Calculated properties

Within DFT (r2SCAN), KAlGe (P4/nmm) is found to have a cell volume V (6 atoms) of 152.5 Å³ and a volume per atom of 25.42 Å³. Within DFT (LDA), MgBaS2 (Pmmn, No. 59) is found to have a volume of the conventional unit cell of 193.7 Å³ and a number of atoms in the cell of 8. Within DFT-PBEsol, RbIF (I4/mmm, No. 139) is found to have a volume of the conventional unit cell of 356.1 Å³ and a number of formula units Z of 4. Within rVV10, ordered Mo0.5W0.5Se1.75S0.25 (Cm, No. 8) is found to have a conventional cell volume of 504.3 Å³, a number of atoms in the cell of 24 and a volume per atom of 21.01 Å³.